Calculations on orthorhombic Ga5Ge2 [Pnma, #62] with r²SCAN yield a total spin moment of 0.00 μB per formula unit.
With r²SCAN+rVV10, we obtain for orthorhombic RbErZnSe3 [Cmcm, #63] (remark: 4f moments left out) a total magnetic moment of 0.00 μB/formula unit.
Calculations on HfFe5 [F-43m] with r²SCAN yield a magnetic moment per formula unit of 11.71 μB.
With r²SCAN+U, we obtain for monoclinic CrSb(SeO3)4 [P2_1/c, #14] a net magnetic moment of 0.00 μB per formula unit.